Simulation summary

Calculations on MgAl₃SiAs₅ in #20 (temperature: 300) with r2SCAN yield a lattice thermal conductivity along c at 300 K by the Boltzmann equation in r2SCAN of 35.00 W/(m K).

With r2SCAN+rVV10, we obtain for hafnium diselenide in #164 (temperature: 300) a lattice thermal conductivity along c at 300 K by the Boltzmann equation in r2SCAN of 2.19 W/(m K).

With r2SCAN, we obtain for CsInSb₄ in #62 (temperature: 300) a lattice thermal conductivity along c at 300 K by the Boltzmann equation in r2SCAN of 0.50 W/(m K).

With r2SCAN, we obtain for Be₃GePN₅ in #4 (temperature: 300) a lattice thermal conductivity along c at 300 K by the Boltzmann equation in r2SCAN of 44.99 W/(m K).

With r2SCAN, we obtain for Zn₂GeS₄ in #82 (temperature: 300) a lattice thermal conductivity along c at 300 K by the Boltzmann equation in r2SCAN of 10.38 W/(m K).

With r2SCAN, we obtain for lead metagermanate in #36 (temperature: 300) a lattice thermal conductivity along c at 300 K by the Boltzmann equation in r2SCAN of 1.65 W/(m K).

Calculations on ordered In₀.₂₅Ga₀.₇₅S in #11 (temperature: 300) with r2SCAN+rVV10 yield a lattice thermal conductivity along c at 300 K by the Boltzmann equation in r2SCAN of 3.38 W/(m K).

Calculations on CdZn₂Te₃ in #44 (temperature: 300) with r2SCAN+rVV10 yield a lattice thermal conductivity along c at 300 K by the Boltzmann equation in r2SCAN of 6.76 W/(m K).